Computed values

Crystal; Symmetry; Case; Functional; Remark; Result
perovskite YTiO3; -; -; r2SCAN+U; -; "bulk/shear modulus ratio 2.46; P-wave velocity VP 7.41 km s⁻¹; shear wave velocity 3.80 km s⁻¹; average speed of sound 4.26 km s⁻¹; Debye temperature (ΘD) 560 K; theoretical minimum κL 1.6 W/mK"
Ca2SiSe4; Ama2; -; r²SCAN; -; ε(0) 12.4
Al0.375Ga0.625N/In0.0625Al0.0625Ga0.875N on GaN(0001); -; -; HSE06 with spin–orbit coupling; this method failed a lab check: barrier for holes; barrier height for holes going from Al0.375Ga0.625N to In0.0625Al0.0625Ga0.875N -0.280 eV
Na2PtH6; Fm-3m; -; r²SCAN; -; volume per atom 10.7 A^3/atom
LaIrSb; Pnma; -; r²SCAN; -; "ε2 at 3 eV excluding the intraband (Drude) term 13; ε2 at 5 eV excluding the intraband (Drude) term 12"
Fe5Ni2; I4/mmm; -; r2SCAN with spin–orbit coupling; -; spin part of the magnetisation 2.19 T
RuAg2Zn5; I4/mmm; -; r²SCAN; metallic, and in good metals electrons carry most of the heat; "bulk/shear modulus ratio 2.78; P-wave velocity VP 4.49 km s⁻¹; shear wave velocity 2.21 km s⁻¹; average speed of sound 2.49 km s⁻¹; Debye temperature (ΘD) 303 K; theoretical minimum κL 0.83 W/mK"
Cu2ZnSiS4(010) covered by PaN(111); -; -; r2SCAN+rVV10; -; "minimum interfacial distance 2.69 Å; interface dipole (ID) -0.933 eV"
Sr2ScAg3; P4/mmm; -; HSE06; -; theoretical energy band gap 0.00 eV
Ni2NbBO6; Pnma; at 300 K; r2SCAN+U; -; "frequency at which the normalised accumulated lattice thermal conductivity for 100 nm crystallites reaches 50% 94 cm^-1; frequency at which the normalised accumulated lattice thermal conductivity for 100 nm crystallites reaches 90% 204 cm^-1"
Sr3Fe2CoO9; P-3m1; point defect Ca_Sr (site 2 of 2), 1-in-9 replacement; GGA-PBEsol; -; substitutional energy 0.19 eV
Ta2As4O11; P-1; -; r²SCAN; -; bulk elastic modulus 36 GPa
SrPd12P6; R-3m; -; r²SCAN; -; "bare Drude plasma energy 2.00 eV; lowest plasmon energy 17.50 eV; −Re(ε)/Im(ε) at a wavelength of 633 nm 0.13; solar absorptance αs (opaque) 47 %; daylight transmittance of a 10 nm film 37 %; bandwidth of hyperbolic dispersion 0.00 eV"
NbTeSeI2; C2/m; -; r2SCAN+rVV10; -; "theoretical single-layer band gap 1.30 eV; theoretical minimum vertical band gap of the free-standing layer 1.36 eV; theoretical single-layer band gap including spin-orbit interaction 1.28 eV"
Ce5C2Cl9; P-1; -; r2SCAN+U; -; "dNN(C–C) 1.47 Å; shortest Ce–C bond length 2.32 Å; shortest Ce–Cl bond length 2.83 Å"
CoCu3In6; P3m1; -; r²SCAN; metallic, and in good metals electrons carry most of the heat; "bulk/shear modulus ratio 2.44; P-wave velocity VP 4.05 km s⁻¹; shear wave velocity 2.09 km s⁻¹; average speed of sound 2.34 km s⁻¹; Debye temperature (ΘD) 263 K; theoretical minimum κL 0.65 W/mK"